First-principles data

InPdY (P$\bar{6}$2m)
functional: r²SCAN
ρλ product along the least favorable axis: 25.5 ×10⁻¹⁶ Ω m²

IrFe$_2$V (P4/mmm)
functional: r²SCAN
ρλ product along the least favorable axis: 9.95 ×10⁻¹⁶ Ω m²
spin polarization of the current: -48 %

MoPd (Pmma)
functional: r²SCAN
ρλ product along the least favorable axis: 15.4 ×10⁻¹⁶ Ω m²

Zn$_3$Cu$_2$Ti (P6$_3$/mmc)
functional: r²SCAN
ρλ product along the least favorable axis: 15.9 ×10⁻¹⁶ Ω m²

Nd2NiGa12 (#125)
functional: r²SCAN
ρλ product along the least favorable axis: 51.7 ×10⁻¹⁶ Ω m²

Pd$_2$Sc$_2$Ca (P4/mbm)
functional: r²SCAN
ρλ product along the least favorable axis: 17.1 ×10⁻¹⁶ Ω m²

GaZr$_{10}$Sb$_6$ (P$\bar{3}$1m)
functional: r²SCAN
ρλ product along the least favorable axis: 49.6 ×10⁻¹⁶ Ω m²

Mn$_8$MoSc$_3$ (P1)
functional: r²SCAN
ρλ product along the least favorable axis: 54.8 ×10⁻¹⁶ Ω m²

Ni$_3$Mn (Cmmm)
functional: r²SCAN
ρλ product along the least favorable axis: 8.30 ×10⁻¹⁶ Ω m²
spin polarization of the current: 35 %

Sn$_2$Pt$_5$Y (Immm)
functional: r²SCAN
ρλ product along the least favorable axis: 46.8 ×10⁻¹⁶ Ω m²

CuTiSi$_2$ (I4/mmm)
functional: r²SCAN
ρλ product along the least favorable axis: 23.5 ×10⁻¹⁶ Ω m²

WC-type TaAs
functional: r²SCAN
ρλ product along the least favorable axis: 77.3 ×10⁻¹⁶ Ω m²

InMnSc$_2$C (P4/mmm)
functional: r²SCAN
ρλ product along the least favorable axis: 28.5 ×10⁻¹⁶ Ω m²

RuYLa (P2$_1$/c)
functional: r²SCAN
ρλ product along the least favorable axis: 69.7 ×10⁻¹⁶ Ω m²

Cu$_6$SrSb$_2$ (P4/mmm)
functional: r²SCAN
ρλ product along the least favorable axis: 23.9 ×10⁻¹⁶ Ω m²

Sc2HfTaC4 (P2/m)
functional: r²SCAN
ρλ product along the least favorable axis: 13.1 ×10⁻¹⁶ Ω m²